First-principles data

At the r2SCAN, from the Fermi surface level, tetragonal BaNaK4 (P4mm, no. 99) shows a mean plasma frequency of 2.64 eV.
At the r2SCAN, from the Fermi surface level, cubic ordered Ta0.25Nb0.75 (Fm-3m, no. 225) shows a mean plasma frequency of 8.83 eV.
At the r2SCAN, from the Fermi surface level, monoclinic Mo2TiC2 (C2/c, no. 15) shows a mean plasma frequency of 3.72 eV.
At the r2SCAN, from the Fermi surface level, tetragonal ZnBe2Ru (P4/mmm, no. 123) shows a mean plasma frequency of 6.40 eV.
According to r2SCAN+rVV10, from the Fermi surface, tetragonal Pt5Pd4 (I4/mmm, no. 139) has a mean plasma frequency of 6.70 eV.
According to r2SCAN+rVV10, from the Fermi surface, Ba2RhAu (P63/mmc) has a mean plasma frequency of 1.94 eV.
At the r2SCAN, from the Fermi surface level, orthorhombic Sn2MgLi6 (Pnnm, no. 58) shows a mean plasma frequency of 2.82 eV.
According to r2SCAN, from the Fermi surface, hexagonal Ti3InN2 (P63/mmc, no. 194) has a mean plasma frequency of 2.82 eV.
At the r2SCAN, from the Fermi surface level, trigonal Zr6Hf2KAs4Te8 (P-3m1, no. 164) shows a mean plasma frequency of 3.01 eV.
At the r2SCAN, from the Fermi surface level, hexagonal PbMg2N (P63/mmc, no. 194) shows a mean plasma frequency of 6.08 eV.
At the r2SCAN, from the Fermi surface level, orthorhombic ScMgTe2 (Pmma, no. 51) shows a mean plasma frequency of 2.76 eV.